LaBiAl$_2$O$_6$ (Imm2), -3% strain applied along the [100] axis / LAK / theoretical smallest direct gap 4.424 eV
ordered TiGe$_{0.4}$Si$_{0.6}$ (P2/m), at a pressure of 1.5 GPa / LAK / theoretical band gap 0.0 eV